* orthorhombic In3Al2As2Sb3 in #44: DFT-PBE volume of the unit cell 618.3 Å³, number of formula units Z 2